Simulation summary

Within r2SCAN+U, Y3MnO6 [Cmc21] is found to have a switching barrier upper bound of 91.0 meV/atom. Within DFT (r2SCAN), Ca4SmO(BO3)3 [Cm] (remark: 4f levels left out) is found to have a switching barrier upper bound of 168 meV/atom, a polar well depth upper bound of 151 meV/atom, an ideal switching field upper bound of 182 MV/cm and a non-polar reference's energy above the crystal of 151 meV/atom. Li₇NbO₆ (lithium niobium oxide) [R3, no. 146] was studied in DFT (r2SCAN), where its switching barrier upper bound equals 364 meV/atom, its polar well depth upper bound equals 78.0 meV/atom, its ideal switching field upper bound equals 216 MV/cm and its non-polar reference's energy above the crystal equals 364 meV/atom. Within DFT (r2SCAN), Sc₃AlO₆ (scandium aluminum oxide) [Cmc2₁, no. 36] is found to have a switching barrier upper bound of 187 meV/atom, a polar well depth upper bound of 67.0 meV/atom, an ideal switching field upper bound of 473 MV/cm and a non-polar reference's energy above the crystal of 169 meV/atom. Within r2SCAN+U, FeGa₂SnO₆ (iron gallium tin oxide) [P1, no. 1] is found to have a switching barrier upper bound of 162 meV/atom.